Crystal, Symmetry, Case, Theory, net magnetization [Bohr magnetons per atom]
orthorhombic cobalt monoboride(110) slab, Pnma, film 3.9 angstroms in thickness, PBEsol+SOC, 0.16
KSbTe2, C2/c, -, vdW-DF-cx, 0.00
orthorhombic Ta5VCo10, Immm, (001)-plane biaxial strain: +1.5%, HSE06, 0.55
NpP, Fm-3m, -, r2SCAN, 1.94
rhombohedral Sr2Eu(AsO4)2, R-3m, -, r2SCAN, 0.54
cubic Ra2PuAmO6, Fm-3m, -, r2SCAN, 0.00
tetragonal Rb2InVBr6, I4/m, -, r2SCAN+U+rVV10, 0.00
orthorhombic Os3Ir7Al11, Cmmm, -, r2SCAN, 0.00
rhombohedral Rb2Mg3NbF12, R-3m, -, r2SCAN, 0.06
tetragonal TaFePtPd, I-4m2, "(001) plane strained biaxially by +2%, remaining dimensions unchanged", PBEsol, 0.47
Na2Ti2O5, C2/m, -, HSE06, 0.00
orthorhombic V6Cr5Rh, Immm, -, r2SCAN, 0.16